r2SCAN, with polar phonons by Feynman's polaron predicts that Rb₃BrF₂ (P-3m1) has a mass of the electrons' large polaron of 1.252 mₑ.
r2SCAN+rVV10 predicts that RbVF₃ (Pm-3m) has a calculated band gap of 2.70 eV.
DFT (r2SCAN) gives Be₄P₆N₁₂Se (I-43m) a shear modulus of 113 GPa and a Young's modulus of 277 GPa.
r2SCAN+rVV10 predicts that Si4BiAs5 (P-3m1) has a density of 4.73 g/cm³, an energy above competing phases of 60 meV/atom and a cohesive energy of 3.75 eV/atom.